Simulation summary

the HfSiO4/Ni3Nb interface was studied in DFT-r2SCAN (remark: a learned potential made the glass), where its vacuum WF of the gate electrode with the dielectric removed equals 4.312 eV and its unrelaxed W_sep equals 1.258 J m-2.

the Al2O3/crystalline Ti3MoC4 interface, with 4.5 O/nm² at the interface was studied in DFT-r2SCAN (remark: a learned potential made the glass), where its vacuum WF of the gate electrode with the dielectric removed equals 4.818 eV.